Computed values

Compound, Space group, Theory, Remark, Result
silicon, "Cm, #8", r2SCAN meta-GGA, -, conventional cell volume (32 atoms) 685.1 Å³
Ba2ZrTiO6, "P4mm, #99", PET-MAD-S 1.6 (machine-learned potential), -, volume of the unit cell 139.4 Å³; number of atoms in the cell 10
ReO3-type tungsten trioxide, -, CHGNet 0.3.0 (machine-learned potential), -, unit cell volume 57.76 Å³; number of formula units Z 1
LaHBrI, "R3m, #160", HSE06+D3, -, unit-cell volume (hexagonal axes) 339.5 Å³; number of atoms in the cell 12
Ta2FeIr3, "Cmmm, #65", PET-OMat-S (machine-learned potential), -, cell volume 178.9 Å³; number of formula units Z 2
nickel tellurite, "Pnma, #62", r²SCAN+rVV10, -, cell volume V 228.6 Å³; number of atoms in the cell 20
Mg2TiSnO6, "R3, #146", rigid-ion Morse (force field), -, volume of the conventional unit cell (hexagonal axes) 330.0 Å³; number of formula units Z 3
Ba4PbBi3O12, "R-3, #148", r2SCAN meta-GGA, -, "unit-cell volume (hexagonal axes, 60 atoms) 983.4 Å³"
CoNiAgIr, Pmm2, HSE06 hybrid DFT, -, conventional cell volume (4 atoms) 57.41 Å³
Rb2IrBr5, "P4/mmm, #123", DFT-LDA, -, cell volume 246.3 Å³; number of atoms in the cell 8
ScCrTeO6, "P-31c, #163", r2SCAN meta-GGA, -, unit cell volume 201.2 Å³; number of atoms in the cell 18
potassium tantalate, "Pm-3m, #221", DFT-LDA, -, volume of the unit cell (5 atoms) 61.55 Å³
rocksalt magnesium sulfide, -, r2SCAN meta-GGA, -, conventional cell volume (Z = 4) 140.2 Å³
lanthanum vanadate, "I4_1/a, #88", HSE06 hybrid DFT, -, cell volume V (Z = 4) 321.1 Å³
galena (PbS), Fm-3m, rVV10, -, cell volume V (8 atoms) 219.1 Å³
CaIn, "Pm-3m, #221", r2SCAN meta-GGA, -, unit-cell volume (2 atoms) 56.80 Å³; volume per atom 28.40 Å³
ZnSiAsP, "I2_12_12_1, #24", optB86b-vdW, -, conventional cell volume (16 atoms) 327.1 Å³
Nb2AlC MAX phase, "P6_3/mmc, #194", SevenNet-0 (machine-learned potential), -, volume of the conventional unit cell 118.4 Å³; number of formula units Z 2
InGa4P2As3, "R3m, #160", DFT (PBEsol), -, unit cell volume (hexagonal axes) 680.4 Å³; number of formula units Z 3; volume per atom 22.68 Å³
Sr2RuRhGe2, "P-4m2, #115", revTPSS, -, cell volume V (Z = 1) 134.3 Å³
Ti4Co2Al3Ga3, "I4/mmm, #139", PET-OMat-S (machine-learned potential), -, unit cell volume 350.1 Å³; number of atoms in the cell 24; volume per atom 14.59 Å³
Sr2VSe4, "I4/mmm, #139", r2SCAN meta-GGA, -, cell volume V (14 atoms) 370.7 Å³; volume per atom 26.48 Å³
Ba3Sr4O7, "Immm, #71", SevenNet-0 (machine-learned potential), -, volume of the unit cell 549.5 Å³; number of formula units Z 2
RbKLiAs, "P2_1/m, #11", optB86b-vdW, -, conventional cell volume 252.0 Å³; number of formula units Z 2; volume per atom 31.50 Å³
ScNiSi, Pnma, r2SCAN meta-GGA, -, unit cell volume (12 atoms) 176.6 Å³
K3VO8, I-42m, DFT (PBEsol), -, unit cell volume (Z = 2) 339.7 Å³
La3Rh2Zn, P4/mmm, r2SCAN meta-GGA, -, conventional cell volume 144.7 Å³; number of atoms in the cell 6
MnOs6Ga, "P-6m2, #187", DFT-LDA, -, cell volume 106.4 Å³; number of formula units Z 1
Heusler ScNi2Al, -, DFT (PBEsol), -, conventional cell volume (Z = 4) 214.0 Å³
Sr3MgCo2O6, C2, rigid-ion Morse (force field), not the ground state, cell volume V (Z = 2) 376.3 Å³
Ag2Sn3SiAs6, P1, r2SCAN meta-GGA, -, cell volume (12 atoms) 315.5 Å³
Ni3In2Te2, "C2/m, #12", DFT (PBEsol), -, conventional cell volume (14 atoms) 262.6 Å³